compound	symmetry	method	equilibrium volume at 300 K [Å³/atom]	mass density at 300 K [g/cc]	B_static [GPa]	bulk modulus at 0 K [GPa]	bulk modulus at 300 K [GPa]	Cp at 300 K [J/(mol K)]	experimental value
S3SeW2	P-6m2	r²SCAN+rVV10	18.86	7.96	41	39	38	130.2	-
CaRh2Ge2	I4/mmm	DFT (r2SCAN)	18.06	7.19	112	110	106	119.5	-
γ-CMo	P-6m2	DFT (r2SCAN)	10.42	8.61	360	353	351	35.2	density = 8.65 g/cm³ (γ, hexagonal); CMo (phase not stated): heat capacity = 30.88 J/(mol K) (298.15 K)
Hf2N2O	I4/mmm	DFT (r2SCAN)	17.36	7.67	167	165	165	94.0	-